DFT results

When AlPO4 (space group P21/c) is calculated with DFT-r2SCAN, the unit cell volume (Z = 4) is 290.9 Å³.

When NaAu3Hf2O6 (space group C2/m) is calculated with DFT-r2SCAN, the unit cell volume is 350.9 Å³ and the number of formula units Z is 2.